Calculated properties

We ran r²SCAN on tetragonal Al1 Pt5 Si1 (P4/mmm, #123) and found that its hyperbolic window width is 0.00 eV and its absorptive part ε2 of the interband dielectric function averaged from 800 to 2500 nm is 27.

We ran r²SCAN on monoclinic Ni3 Sc1 Zn9 (C2/m, #12) and found that its hyperbolic window width is 0.00 eV and its absorptive part ε2 of the interband dielectric function averaged from 800 to 2500 nm is 49.

We ran r²SCAN on hexagonal H1 Sc1 Sn1 (P-6m2, #187) and found that its hyperbolic window width is 0.60 eV and its absorptive part ε2 of the interband dielectric function averaged from 800 to 2500 nm is 7.2.

We ran r2SCAN+rVV10 on rhombohedral Pt2 Sb1 Te1 (R3m, #160) and found that its hyperbolic window width is 0.00 eV and its absorptive part ε2 of the interband dielectric function averaged from 800 to 2500 nm is 40.

When La2Ni5Cu5 (Pmmm) is calculated with r²SCAN, the hyperbolic window width is 0.00 eV and the absorptive part ε2 of the interband dielectric function averaged from 800 to 2500 nm is 41.

We ran r²SCAN on orthorhombic Ni1 Y3 Zn1 (Fmmm, #69) and found that its hyperbolic window width is 0.00 eV and its absorptive part ε2 of the interband dielectric function averaged from 800 to 2500 nm is 40.

We ran r2SCAN+rVV10 on tetragonal As1 Sn1 (I4mm, #107) and found that its hyperbolic window width is 0.71 eV and its absorptive part ε2 of the interband dielectric function averaged from 800 to 2500 nm is 1.7.

When rhombohedral Pd2 Rh1 Sc4 Zn1 (R-3m, #166) is calculated with r²SCAN, the hyperbolic window width is 0.00 eV and the absorptive part ε2 of the interband dielectric function averaged from 800 to 2500 nm is 28.

When hexagonal Al1 Au2 Ba1 (P6_3/mmc, #194) is calculated with r²SCAN, the hyperbolic window width is 0.00 eV and the absorptive part ε2 of the interband dielectric function averaged from 800 to 2500 nm is 23.

We ran r²SCAN on orthorhombic Cu1 Ga4 (Cmmm, #65) and found that its hyperbolic window width is 0.00 eV and its absorptive part ε2 of the interband dielectric function averaged from 800 to 2500 nm is 54.

We ran r²SCAN on orthorhombic Pt3 Si5 Sr2 (Ibam, #72) and found that its hyperbolic window width is 0.00 eV and its absorptive part ε2 of the interband dielectric function averaged from 800 to 2500 nm is 38.

When tetragonal Ag4 Cu1 Sc5 (P4/mmm, #123) is calculated with r²SCAN, the hyperbolic window width is 0.00 eV and the absorptive part ε2 of the interband dielectric function averaged from 800 to 2500 nm is 17.